When the cubic cobalt aluminide (110)/monoclinic AlGa₃N₄(010) [wurtzite (11-20)] interface is calculated with r2SCAN+rVV10 with HSE06 band edges (remark: this method failed a lab check: a barrier's change between two metals on one substrate), the electron barrier is 1.43 eV and the hole barrier is 2.31 eV.